Formula, Space group, Theory, Result
GeSi7, P-4m2, GFN1-xTB (tight binding), cell volume 178.0 Å³; number of formula units Z 1
tetragonal Mg4ScAg, P4/mmm, hybrid DFT (HSE06), cell volume (Z = 1) 128.4 Å³
hexagonal In2GaAlS6, P-6m2, MACE-MPA-0 (machine-learned potential), cell volume 212.1 Å³; number of formula units Z 1
cubic CaSnF6, Fm-3m, DFT (r2SCAN), cell volume 597.8 Å³; number of formula units Z 4